DFT results

formula  space group  system  theory  result
MgRu2Se5  Pmn2_1, No. 31  -  PET-MAD, harmonic, on a structure that the potential relaxed and DFT didn't  first phononic band gap edge ratio from a machine-learned interatomic potential (upper/lower, 1 when there is no gap) 1; zero-point energy from a machine-learned potential 35.1 meV/atom; MLIP vibrational entropy S_vib at 298 K 240.0 J/(mol K)
Ca9FeO10  C2/m, No. 12  element: Fe  a learned potential, harmonic, on a structure that the potential relaxed and DFT didn't  first phononic band gap edge ratio from a machine-learned interatomic potential (upper/lower, 1 when there is no gap) 1; zero-point energy from a machine-learned potential 56.0 meV/atom; MLIP vibrational entropy S_vib at 298 K 394 J/(mol K); iron phonon band centre from a machine-learned interatomic potential 160 1/cm; MLIP-predicted per-axis RMS thermal displacement of Fe atoms at 298 K 0.084 Å
Sc2WN4  Pnma  -  PET-MAD, harmonic, on a structure that the potential relaxed and DFT didn't  first phononic band gap edge ratio from a machine-learned interatomic potential (upper/lower, 1 when there is no gap) 1.24; zero-point energy from a machine-learned potential 74.4 meV/atom; MLIP vibrational entropy S_vib at 298 K 121.8 J/(mol K)
SrNbVO6  P21/c  -  PET-MAD, harmonic, on a structure that the potential relaxed and DFT didn't  first phononic band gap edge ratio from a machine-learned interatomic potential (upper/lower, 1 when there is no gap) 1.17; zero-point energy from a machine-learned potential 67.1 meV/atom; MLIP vibrational entropy S_vib at 298 K 190.8 J/(mol K)
TaCO4  P4_2/mnm, No. 136  -  PET-MAD, harmonic, on a structure that the potential relaxed and DFT didn't  first phononic band gap edge ratio from a machine-learned interatomic potential (upper/lower, 1 when there is no gap) 1.14; zero-point energy from a machine-learned potential 94.3 meV/atom; MLIP vibrational entropy S_vib at 298 K 108.6 J/(mol K)
MgPdBi2  P-3m1, No. 164  -  PET-MAD, harmonic, on a structure that the potential relaxed and DFT didn't  first phononic band gap edge ratio from a machine-learned interatomic potential (upper/lower, 1 when there is no gap) 1.4; zero-point energy from a machine-learned potential 20.0 meV/atom; MLIP vibrational entropy S_vib at 298 K 182.8 J/(mol K)
Tl2CS3  C2/c, No. 15  -  a learned potential, harmonic, on a structure that the potential relaxed and DFT didn't  first phononic band gap edge ratio from a machine-learned interatomic potential (upper/lower, 1 when there is no gap) 1.11; zero-point energy from a machine-learned potential 45.4 meV/atom; MLIP vibrational entropy S_vib at 298 K 235.2 J/(mol K)
GaVO4  Pc, No. 7  -  a learned potential, harmonic, on a structure that the potential relaxed and DFT didn't  first phononic band gap edge ratio from a machine-learned interatomic potential (upper/lower, 1 when there is no gap) 1.12; zero-point energy from a machine-learned potential 76.6 meV/atom; MLIP vibrational entropy S_vib at 298 K 129.0 J/(mol K)